Simulation summary

Calculations on RbScSe2 (rubidium scandium selenide) in No. 166 with PET-OMAD-S (machine-learned potential) yield a lowest zone-center optical phonon frequency (negative if imaginary) of 74.96 cm-1, an average linear CTE at 300 K of 17.53 ×10⁻⁶ K⁻¹, an α_⊥c(300 K) of 13.24 ×10⁻⁶ K⁻¹, a linear thermal expansivity along c at 300 K of 26.11 ×10⁻⁶ K⁻¹, a Grüneisen coefficient at a temperature of 300 K of 1.469 and a constant-pressure heat capacity at 300 K of 98.32 J/(mol K).
With PBEsol, we obtain for Tl2Se5 (thallium selenide) in No. 87 a lowest zone-center optical phonon frequency (negative if imaginary) of 22.86 cm-1, an average linear CTE at 300 K of 11.39 ×10⁻⁶ K⁻¹, an α_⊥c(300 K) of 12.89 ×10⁻⁶ K⁻¹, a linear thermal expansivity along c at 300 K of 8.385 ×10⁻⁶ K⁻¹, a Grüneisen coefficient at a temperature of 300 K of 0.458 and a constant-pressure heat capacity at 300 K of 170.66 J/(mol K).
Calculations on HfGe3O8 in Cmmm with PET-OMAD-S (machine-learned potential) yield a lowest zone-center optical phonon frequency (negative if imaginary) of 75.27 cm-1, an average linear CTE at 300 K of 4.450 ×10⁻⁶ K⁻¹, a Grüneisen coefficient at a temperature of 300 K of 0.966, a constant-pressure heat capacity at 300 K of 220.0 J/(mol K) and an entropy (298.15 K) of 200.4 J/(mol K).
With PBEsol, we obtain for CSi2 in I-4m2 a lowest zone-center optical phonon frequency (negative if imaginary) of 153.7 cm-1, an average linear CTE at 300 K of 0.017 ×10⁻⁶ K⁻¹, a Grüneisen coefficient at a temperature of 300 K of 0.004, a constant-pressure heat capacity at 300 K of 51.12 J/(mol K) and an entropy (298.15 K) of 44.58 J/(mol K).
Calculations on SrMg3O4 (strontium magnesium oxide) in No. 65 with PBEsol yield a lowest zone-center optical phonon frequency (negative if imaginary) of 134.3 cm-1, an average linear CTE at 300 K of 16.61 ×10⁻⁶ K⁻¹, a Grüneisen coefficient at a temperature of 300 K of 2.209, a constant-pressure heat capacity at 300 K of 168.64 J/(mol K) and an entropy (298.15 K) of 159.20 J/(mol K).
With PET-OMAD-S (machine-learned potential), we obtain for NbPd in P4/mmm a lowest zone-center optical phonon frequency (negative if imaginary) of 142.7 cm-1, an average linear CTE at 300 K of 13.76 ×10⁻⁶ K⁻¹, an α_⊥c(300 K) of 7.986 ×10⁻⁶ K⁻¹, a linear thermal expansivity along c at 300 K of 25.30 ×10⁻⁶ K⁻¹, a Grüneisen coefficient at a temperature of 300 K of 3.015 and a constant-pressure heat capacity at 300 K of 49.44 J/(mol K).
Calculations on MoSi2C3 in No. 119 with PET-OMAD-S (machine-learned potential) yield a lowest zone-center optical phonon frequency (negative if imaginary) of 162.6 cm-1, an average linear CTE at 300 K of 2.203 ×10⁻⁶ K⁻¹, a Grüneisen coefficient at a temperature of 300 K of 0.576, a constant-pressure heat capacity at 300 K of 97.02 J/(mol K) and an entropy (298.15 K) of 88.20 J/(mol K).
Calculations on BaSb (barium antimonide) in No. 12 with PET-OMAD-S (machine-learned potential) yield a lowest zone-center optical phonon frequency (negative if imaginary) of 48.34 cm-1, an average linear CTE at 300 K of 16.20 ×10⁻⁶ K⁻¹, a Grüneisen coefficient at a temperature of 300 K of 1.341, a constant-pressure heat capacity at 300 K of 50.12 J/(mol K) and an entropy (298.15 K) of 100.56 J/(mol K).
Calculations on SiN2 in No. 205 with r²SCAN yield a lowest zone-center optical phonon frequency (negative if imaginary) of 418.6 cm-1, an average linear CTE at 300 K of 2.984 ×10⁻⁶ K⁻¹, a Grüneisen coefficient at a temperature of 300 K of 1.182, a constant-pressure heat capacity at 300 K of 35.25 J/(mol K) and an entropy (298.15 K) of 17.352 J/(mol K).
When NbN (cubic, Fm-3m) is measured, the linear thermal expansion coefficient is 10.1 10⁻⁶/K (293 to 1273 K) and the heat capacity is 45 J/(mol K). When NbN (fcc, Fm-3m) is measured, the linear thermal expansion coefficient is 10.1 10⁻⁶/K. When NbN (phase not stated) is measured, the linear thermal expansion coefficient is 10.1 10⁻⁶/K (293 to 543 K). With r²SCAN, we obtain for delta′-NbN a lowest zone-center optical phonon frequency (negative if imaginary) of 174.1 cm-1, an average linear CTE at 300 K of 4.783 ×10⁻⁶ K⁻¹, an α_⊥c(300 K) of 5.989 ×10⁻⁶ K⁻¹, a linear thermal expansivity along c at 300 K of 2.371 ×10⁻⁶ K⁻¹, a Grüneisen coefficient at a temperature of 300 K of 1.659 and a constant-pressure heat capacity at 300 K of 37.38 J/(mol K).
With PBEsol, we obtain for GaAlPN in Pmm2 a lowest zone-center optical phonon frequency (negative if imaginary) of 150.0 cm-1, an average linear CTE at 300 K of 4.969 ×10⁻⁶ K⁻¹, a Grüneisen coefficient at a temperature of 300 K of 0.829, a constant-pressure heat capacity at 300 K of 79.20 J/(mol K) and an entropy (298.15 K) of 77.96 J/(mol K).
With PBEsol, we obtain for GaSiP in No. 160 a lowest zone-center optical phonon frequency (negative if imaginary) of 70.37 cm-1, an average linear CTE at 300 K of 4.460 ×10⁻⁶ K⁻¹, an α_⊥c(300 K) of 4.441 ×10⁻⁶ K⁻¹, a linear thermal expansivity along c at 300 K of 4.500 ×10⁻⁶ K⁻¹, a Grüneisen coefficient at a temperature of 300 K of 0.658 and a constant-pressure heat capacity at 300 K of 63.78 J/(mol K).
Calculations on MgPbSn2Te4 in P2/m with PET-OMAD-S (machine-learned potential) yield a lowest zone-center optical phonon frequency (negative if imaginary) of 29.75 cm-1, an average linear CTE at 300 K of 18.73 ×10⁻⁶ K⁻¹, a Grüneisen coefficient at a temperature of 300 K of 1.769, a constant-pressure heat capacity at 300 K of 202.08 J/(mol K) and an entropy (298.15 K) of 392.56 J/(mol K).
With PBEsol, we obtain for Sc4P3Se in No. 221 a lowest zone-center optical phonon frequency (negative if imaginary) of 118.2 cm-1, an average linear CTE at 300 K of 10.16 ×10⁻⁶ K⁻¹, a Grüneisen coefficient at a temperature of 300 K of 1.554, a constant-pressure heat capacity at 300 K of 182.88 J/(mol K) and an entropy (298.15 K) of 199.92 J/(mol K).
Calculations on BaAs (barium arsenide) in No. 12 with PET-OMAD-S (machine-learned potential) yield a lowest zone-center optical phonon frequency (negative if imaginary) of 65.25 cm-1, an average linear CTE at 300 K of 18.16 ×10⁻⁶ K⁻¹, a Grüneisen coefficient at a temperature of 300 K of 1.411, a constant-pressure heat capacity at 300 K of 49.86 J/(mol K) and an entropy (298.15 K) of 90.98 J/(mol K).
Calculations on V3Re in Fm-3m with PBEsol yield a lowest zone-center optical phonon frequency (negative if imaginary) of 218.1 cm-1, an average linear CTE at 300 K of 6.166 ×10⁻⁶ K⁻¹, a Grüneisen coefficient at a temperature of 300 K of 1.633, a constant-pressure heat capacity at 300 K of 93.08 J/(mol K) and an entropy (298.15 K) of 103.72 J/(mol K).
With PET-OMAD-S (machine-learned potential), we obtain for MgSc3C (magnesium scandium carbide) in No. 221 a lowest zone-center optical phonon frequency (negative if imaginary) of 181.5 cm-1, an average linear CTE at 300 K of 8.980 ×10⁻⁶ K⁻¹, a Grüneisen coefficient at a temperature of 300 K of 1.170, a constant-pressure heat capacity at 300 K of 111.45 J/(mol K) and an entropy (298.15 K) of 126.20 J/(mol K).
Calculations on BaSrGe (barium strontium germanide) in No. 216 with PET-OMAD-S (machine-learned potential) yield a lowest zone-center optical phonon frequency (negative if imaginary) of 102.5 cm-1, an average linear CTE at 300 K of 10.18 ×10⁻⁶ K⁻¹, a Grüneisen coefficient at a temperature of 300 K of 0.742, a constant-pressure heat capacity at 300 K of 74.19 J/(mol K) and an entropy (298.15 K) of 147.48 J/(mol K).
Calculations on In4As3Bi in No. 215 with PET-OMAD-S (machine-learned potential) yield a lowest zone-center optical phonon frequency (negative if imaginary) of 34.41 cm-1, an average linear CTE at 300 K of 6.989 ×10⁻⁶ K⁻¹, a Grüneisen coefficient at a temperature of 300 K of 0.748, a constant-pressure heat capacity at 300 K of 192.96 J/(mol K) and an entropy (298.15 K) of 340.40 J/(mol K).
Calculations on InGaAlAs3 (indium gallium aluminum arsenide) in No. 8 with PET-OMAD-S (machine-learned potential) yield a lowest zone-center optical phonon frequency (negative if imaginary) of 55.46 cm-1, an average linear CTE at 300 K of 4.523 ×10⁻⁶ K⁻¹, a Grüneisen coefficient at a temperature of 300 K of 0.525, a constant-pressure heat capacity at 300 K of 139.08 J/(mol K) and an entropy (298.15 K) of 207.66 J/(mol K).
Calculations on the Y-Pt-Cu compound Y2PtCu in No. 225 with PET-OMAD-S (machine-learned potential) yield a lowest zone-center optical phonon frequency (negative if imaginary) of 72.29 cm-1, an average linear CTE at 300 K of 12.16 ×10⁻⁶ K⁻¹, a Grüneisen coefficient at a temperature of 300 K of 1.807, a constant-pressure heat capacity at 300 K of 99.04 J/(mol K) and an entropy (298.15 K) of 172.72 J/(mol K).
With r²SCAN, we obtain for Ag3NbSe2Te2 in No. 35 a lowest zone-center optical phonon frequency (negative if imaginary) of 36.94 cm-1, an average linear CTE at 300 K of 14.73 ×10⁻⁶ K⁻¹, a Grüneisen coefficient at a temperature of 300 K of 0.775, a constant-pressure heat capacity at 300 K of 193.84 J/(mol K) and an entropy (298.15 K) of 343.44 J/(mol K).
With PBEsol, we obtain for AsB3O6 in No. 5 a lowest zone-center optical phonon frequency (negative if imaginary) of 126.3 cm-1, an average ε_∞ of 3.224, an average linear CTE at 300 K of 7.423 ×10⁻⁶ K⁻¹, a Grüneisen coefficient at a temperature of 300 K of 0.379, a constant-pressure heat capacity at 300 K of 140.8 J/(mol K) and an entropy (298.15 K) of 135.9 J/(mol K).
Calculations on the Cu-Au-In compound CuAu2In in No. 123 with PBEsol yield a lowest zone-center optical phonon frequency (negative if imaginary) of 55.62 cm-1, an average linear CTE at 300 K of 21.51 ×10⁻⁶ K⁻¹, a Grüneisen coefficient at a temperature of 300 K of 3.559, a constant-pressure heat capacity at 300 K of 105.40 J/(mol K) and an entropy (298.15 K) of 193.96 J/(mol K).